First-principles data

DFT (r2SCAN) gives TaVC in No. 164 a unit cell volume of 74.47 Å³, a number of formula units Z of 2 and a volume per atom of 12.41 Å³.
DFT (PBEsol) gives rutile NbO$_{2}$ a unit cell volume (Z = 2) of 69.83 Å³ and a volume per atom of 11.64 Å³.